Calculated properties

## B19 NbPt
optB86b-vdW results
density of states within about 0.2 eV of the Fermi energy: 0.859 states/eV per atom
⟨v$_{F}$⟩: 4.072 10⁵ m/s